C7H12Li2O11S (1 0 0) (#2) (terminated by a half-occupied layer of H over a half-occupied layer of H4O4, H, HO, 2 C, a half-occupied layer of H and O, from the bulk band edges) was studied in HSE06, where its surface ionization energy equals 6.29 eV.
Within HSE06, Ba2SrTeO6 (1 1 -1) (#12) (terminated by O over SrTeO2, from the bulk band edges) is found to have a surface ionization energy of 5.95 eV.
Within HSE06, TiSn3O8 (0 1 1) (#71) (terminated by 2 O over 2 Sn, from the bulk band edges) is found to have a surface ionization energy of 9.23 eV.
Ba3NiO4 (0001) (#167) was studied in r²SCAN, where its surface ionization energy equals 2.89 eV.
NiAu2Sb6 (11-20) (#162) (6.8 Å thick film) was studied in HSE06, where its surface ionization energy equals 5.05 eV.
Within HISS, a two-dimensional crystal of Sn4PtS3Se7 (#8) (1-layer) (remark: doubtful) is found to have a surface ionization energy of 6.85 eV.
The (30-1) surface of Zn2TeSe (Cm) (ending in Zn2TeSe (out of Zn3Te2Se2) over Zn, from the bulk band edges) was studied in HSE06, where its surface ionization energy equals 5.85 eV.
ordered AgGa0.5Al0.5Se2 (1 1 0) (#82) (terminated by Se over AgGa, from the bulk band edges) was studied in HSE06, where its surface ionization energy equals 6.17 eV.
Within HSE06, anti-Ruddlesden–Popper Ca4Bi2O (1 1 0) (terminated by a half-occupied layer of Ca over Ca2Bi2O, from the bulk band edges) is found to have a surface ionization energy of 2.70 eV.
gallium orthotantalate (1 0 0) (#12) (6.0 Å thick film) was studied in mTASK, where its surface ionization energy equals 4.29 eV.
CaSnTeO6 (11-20) (#149) (5.3 Å thick film) was studied in GGA-PBEsol, where its surface ionization energy equals 7.04 eV.
Within r²SCAN, monoclinic germanium monophosphide (2 0 -1) is found to have a surface ionization energy of 5.52 eV.
Within r²SCAN, orthorhombic zinc silicon nitride (0 1 0) (terminated by N over ZnSi, from the bulk band edges) is found to have a surface ionization energy of 6.58 eV.
Within r²SCAN, the (10-10) surface of Cs2W6Br3Cl11 (P31c) is found to have a surface ionization energy of 5.63 eV.
Within HSE06, β-zinc diphosphide (1 0 0) (terminated by Zn over P, from the bulk band edges) is found to have a surface ionization energy of 4.74 eV.
The (111) surface of La2MgO4 (Cmce) (ending in O over La, La, O and O, from the bulk band edges) was studied in HSE06, where its surface ionization energy equals 4.97 eV.
Within HSE06, the (100) surface of Cd2BeO3 (Cmc21) (ending in BeO over O, from the bulk band edges) is found to have a surface ionization energy of 7.52 eV.
The (101) surface of Ca4BiSbO (I4mm) (ending in Ca over Sb, from the bulk band edges) was studied in HSE06, where its surface ionization energy equals 3.34 eV.
CuMnCrO4 (0 1 1) (#74) (terminated by a half-occupied layer of Mn over Cu, from the bulk band edges) was studied in r²SCAN, where its surface ionization energy equals 3.86 eV.
Within r²SCAN+rVV10, the (01-18) surface of ZnInAsTe (R3m) (ending in ZnTe over InAs, from the bulk band edges) is found to have a surface ionization energy of 5.38 eV.
Ti6Ga2O (1 1 0) (#225) (terminated by 2 Ti over Ti2Ga2O, from the bulk band edges) was studied in HSE06, where its surface ionization energy equals 3.82 eV.
ordered ZnSn0.5Si0.5As2 (0 0 1) (#82) (terminated by a half-occupied layer of As over ZnSi, from the bulk band edges) was studied in r²SCAN, where its surface ionization energy equals 5.40 eV.
The (0001) surface of Bi2Se3 (R-3m) was studied in r²SCAN+rVV10, where its surface ionization energy equals 5.89 eV.
Within r²SCAN, Y4Hf3O12 (0 1 -1) (#2) (terminated by O over O, O, O and O, from the bulk band edges) is found to have a surface ionization energy of 6.52 eV.
Within HSE06, CuAlTeSe (0 1 0) (#9) (terminated by Cu over AlTeSe, from the bulk band edges) is found to have a surface ionization energy of 5.75 eV.
Sr3Sn2O7 (1 1 1) (#63) (terminated by a half-occupied layer of Sr over O, from the bulk band edges) was studied in r²SCAN, where its surface ionization energy equals 4.69 eV.
Ca6SnO8 (1 0 0) (#225) (terminated by Ca2SnO4 over O, from the bulk band edges) was studied in r²SCAN, where its surface ionization energy equals 5.22 eV.
The (110) surface of Sr3MoN4 (C2/c) (ending in half a plane of N over N, from the bulk band edges) was studied in HSE06, where its surface ionization energy equals 4.99 eV.
ordered CuIn0.5Ga0.5Te2 (0 0 1) (#82) (terminated by a half-occupied layer of CuIn over 2 Te, from the bulk band edges) was studied in HSE06, where its surface ionization energy equals 4.78 eV.
Within r²SCAN, ordered Cd0.8Zn0.2S (1 0 0) (#44) (8.1 Å thick film) is found to have a surface ionization energy of 6.27 eV.
NbVO4 (1 1 0) (#12) (terminated by O over O and V, from the bulk band edges) was studied in r²SCAN+U, where its surface ionization energy equals 5.29 eV.
Within HSE06, ordered Hf0.5Zr0.5O2 (1 0 0) (#65) (terminated by O over HfZrO2, from the bulk band edges) is found to have a surface ionization energy of 8.48 eV.